DFT results

r2SCAN+rVV10 predicts that La2NiSb [Pnma] has a theoretical band gap with SOC of 0.00 eV.
r2SCAN+rVV10 gives Bi4Ba10O3 [I4/mmm, No. 139] a theoretical band gap with SOC of 0.00 eV.